{"compound": "rhombohedral Li3P (trilithium phosphide)", "space_group": "R3m, no. 160", "method": "LAK", "net moment [μB/formula unit]": 0.00}
{"compound": "monoclinic Rb2ZnNp2S6", "space_group": "C2/m, no. 12", "method": "r²SCAN+rVV10", "net moment [μB/formula unit]": 0.00}